Calculations on Hf$_{6}$GaSb$_{2}$ (P$\bar{6}$2m) with PBEsol yield a D(E) averaged from about 0.2 eV below to about 0.2 eV above E$_{F}$ of 0.321 states/eV per atom, a polycrystalline shear modulus in the Voigt-Reuss-Hill approximation of 65.21 GPa, a polycrystalline Young's modulus (Hill) of 167.7 GPa, a single-crystal elastic constant C11 of 224.7 GPa, a single-crystal elastic constant C12 of 94.54 GPa and a single-crystal elastic constant C13 of 93.64 GPa.
With r2SCAN, we obtain for Ti6CoPt (I4/mmm) (+1% biaxial strain in the (001) plane) (remark: doubtful: the average over energy may be far from the value at the Fermi level itself, and can even change the other way) a D(E) averaged from about 0.2 eV below to about 0.2 eV above E$_{F}$ of 1.187 states/eV per atom.
Calculations on ZrTiSi$_{2}$ (Pmn2$_{1}$) with r2SCAN yield a D(E) averaged from about 0.2 eV below to about 0.2 eV above E$_{F}$ of 0.262 states/eV per atom.
With HSE06, we obtain for SrCoRuGe$_{2}$ (I$\bar{4}$m2) a D(E) averaged from about 0.2 eV below to about 0.2 eV above E$_{F}$ of 0.307 states/eV per atom, a polycrystalline shear modulus in the Voigt-Reuss-Hill approximation of 62.61 GPa, a polycrystalline Young's modulus (Hill) of 148.9 GPa, a single-crystal elastic constant C11 of 211.3 GPa, a single-crystal elastic constant C12 of 46.34 GPa and a single-crystal elastic constant C13 of 40.71 GPa.
With PBEsol, we obtain for Au$_{2}$CuSn$_{4}$ (C2/m) (pressurized to 2 GPa) a D(E) averaged from about 0.2 eV below to about 0.2 eV above E$_{F}$ of 0.321 states/eV per atom.
Calculations on Ni$_{2}$S$_{3}$ (R$\bar{3}$m) (pressurized to 4.5 GPa) with r2SCAN+rVV10 yield a D(E) averaged from about 0.2 eV below to about 0.2 eV above E$_{F}$ of 0.329 states/eV per atom.
Calculations on In$_{3}$BP$_{4}$ (R$\bar{3}$m) (pressurized to 6 GPa) with PBEsol (remark: doubtful: the k-mesh, or the interpolation on it, may be too coarse) yield a D(E) averaged from about 0.2 eV below to about 0.2 eV above E$_{F}$ of 0.376 states/eV per atom.
Calculations on MgTiPdIn (P4mm) with LAK yield a D(E) averaged from about 0.2 eV below to about 0.2 eV above E$_{F}$ of 0.690 states/eV per atom.